Simulation summary

ZnHgMg2Se4 (space group I-42m, no. 121) | r²SCAN | volume of the conventional unit cell: 417.1 Å³ | number of atoms in the cell: 16
YNi2P2 (space group P4/nmm) | PBEsol | volume of the conventional unit cell (10 atoms): 138.8 Å³
Sr4As2O (space group I4/mmm, no. 139) | PBEsol | volume of the conventional unit cell (14 atoms): 376.0 Å³
NaSc4P4 (space group P4/nmm) | r²SCAN | volume of the conventional unit cell: 381.8 Å³ | number of atoms in the cell: 18
trihafnium tetranitride (space group C2/m, no. 12) | PBEsol | volume of the conventional unit cell (14 atoms): 181.1 Å³ | volume per atom: 12.94 Å³
CdLiCl3 (space group R-3m, no. 166) | vdW-DF3-opt2 | volume of the conventional unit cell (hexagonal axes, Z = 6): 747.0 Å³ | volume per atom: 24.90 Å³
NaGe3P3 (space group Pmc21, no. 26) | LAK | volume of the conventional unit cell: 328.0 Å³ | number of formula units Z: 2
Ir2CaBP (space group I4mm, no. 107) | HSE06 | volume of the conventional unit cell: 153.6 Å³ | number of atoms in the cell: 10 | volume per atom: 15.36 Å³
Fe3As (space group Pm-3m, no. 221) | r²SCAN | volume of the conventional unit cell: 51.00 Å³ | number of formula units Z: 1
La2Ru4AlIn3B2 (space group I4mm) | PET-MAD-S 1.6 (machine-learned potential) | volume of the conventional unit cell: 432.9 Å³ | number of formula units Z: 2
antimony thiophosphate (space group C2221, no. 20) | LDA | volume of the conventional unit cell: 578.6 Å³ | number of formula units Z: 4
ScKTe2 (space group R-3m, no. 166) | r²SCAN | volume of the conventional unit cell (hexagonal axes): 391.3 Å³ | number of atoms in the cell: 12
ZrTiSrCaO6 (space group F-43m, no. 216) | PBE | volume of the conventional unit cell (40 atoms): 523.2 Å³
cubic perovskite calcium titanium trioxide | MACE-MPA-0 (machine-learned potential) | volume of the conventional unit cell: 58.80 Å³ | number of formula units Z: 1 | volume per atom: 11.76 Å³
InRbTe2 (space group I4/mcm, no. 140) | r²SCAN+rVV10 | volume of the conventional unit cell (Z = 4): 574.6 Å³
In2SeS4 (space group I4/m, no. 87) | HSE06 | volume of the conventional unit cell: 352.6 Å³ | number of atoms in the cell: 14